First-principles data

c-silicon by r2SCAN + spin-orbit coupling => valence-band Δ$_{SO}$ 0.046 eV, valence-band spin-splitting energy 0.00 meV, valence-band spin-splitting coefficient α 0.00 eV Å, CB spin splitting 0.00 meV, k-linear conduction-band spin-splitting coefficient 0.00 eV Å